First-principles data

TcCl4 (Pbca) was studied in r2SCAN+rVV10, where its per-axis rms displacement of Tc atoms from equilibrium at 298 K equals 0.116 Å and its per-axis rms displacement of Cl atoms from equilibrium at 298 K equals 0.147 Å. Holes in trigonal Ga$_3$Pb$_3$Ge$_2$SbO$_{14}$ (#150) was studied in HSE06+SOC, where its thermopower at 900 K for a doping level of 1e+18 cm⁻³ equals 735 μV K⁻¹, its thermopower at 900 K for a doping level of 1e+19 cm⁻³ equals 537 μV K⁻¹, its thermopower at 900 K for a doping level of 1e+20 cm⁻³ equals 339 μV K⁻¹ and its thermopower at 900 K for a doping level of 1e+21 cm⁻³ equals 146 μV K⁻¹.